Ag3Ni3In2Sb2 (Pmm2)
functional: PET-OMat-S (machine-learned potential)
volume of the unit cell: 199.6 Å³
number of formula units Z: 1

BaAl (P-1)
functional: DFT-HSE06
unit cell volume (8 atoms): 288.1 Å³

tetragonal ZrTiSe₄ (P4̄m2, No. 115)
functional: PET-MAD-S 1.6 (machine-learned potential)
volume of the unit cell (6 atoms): 139.5 Å³
volume per atom: 23.24 Å³

monoclinic Tl₂(SeO₃)₃ (P2₁/c, No. 14)
functional: DFT-r2SCAN
volume of the unit cell (56 atoms): 901.6 Å³